{"compound": "Tm2Ni2Sn", "space_group": "P4/mbm", "method": "r2SCAN", "mean Bader charge on thulium atoms [e]": 1.48, "mean Bader charge on nickel atoms [e]": -1.07, "mean Bader charge on tin atoms [e]": -0.82}
{"compound": "LaScAu2Ga2", "space_group": "No. 164", "method": "r2SCAN", "mean Bader charge on lanthanum atoms [e]": 1.64, "mean Bader charge on scandium atoms [e]": 1.62, "mean Bader charge on gold atoms [e]": -1.52, "mean Bader charge on gallium atoms [e]": -0.11}
{"compound": "C5NCl5", "space_group": "No. 7", "method": "r2SCAN+rVV10", "mean Bader charge on carbon atoms [e]": 0.42, "mean Bader charge on nitrogen atoms [e]": -1.29, "mean Bader charge on chlorine atoms [e]": -0.16}
{"compound": "Fe3B4", "space_group": "Immm", "method": "r2SCAN", "mean Bader charge on iron atoms [e]": 0.58, "mean Bader charge on boron atoms [e]": -0.44}
{"compound": "BaCo8P4", "space_group": "No. 87", "method": "r2SCAN", "mean Bader charge on barium atoms [e]": 1.30, "mean Bader charge on cobalt atoms [e]": 0.14, "mean Bader charge on phosphorus atoms [e]": -0.61}
{"compound": "MgInAlS4", "space_group": "No. 82", "method": "r2SCAN", "mean Bader charge on magnesium atoms [e]": 1.68, "mean Bader charge on indium atoms [e]": 1.37, "mean Bader charge on aluminum atoms [e]": 2.35, "mean Bader charge on sulfur atoms [e]": -1.35}
{"compound": "CaMgCuAl", "space_group": "No. 12", "method": "r2SCAN", "mean Bader charge on calcium atoms [e]": 1.31, "mean Bader charge on magnesium atoms [e]": 0.64, "mean Bader charge on copper atoms [e]": -1.81, "mean Bader charge on aluminum atoms [e]": -0.15}
{"compound": "Pd2AgGa2", "space_group": "No. 127", "method": "r2SCAN", "mean Bader charge on palladium atoms [e]": -0.53, "mean Bader charge on silver atoms [e]": 0.04, "mean Bader charge on gallium atoms [e]": 0.51}